Calculated properties

PBEsol gives vacancy-ordered double perovskite Cs2TeCl6 (space group Fm-3m) (+2% biaxial strain in the (001) plane) a lowest optical phonon frequency at Γ (imaginary shown as negative) of 33.01 cm^-1, an average high-frequency dielectric constant of 3.326, a static refractive index n(0) averaged over directions of 1.824 and a birefringence (ne − no) of 0.000. SevenNet-l3i5 (machine-learned potential) predicts that Mo2CSi (space group P-6m2) has a lowest optical phonon frequency at Γ (imaginary shown as negative) of 121.8 cm^-1.